HSE06+D3(BJ) gives ZrSeTe in P21/m (remark: doubtful: it includes the strain energy of another functional's geometry) an energy relative to the C2/m order of 8.890 meV/atom.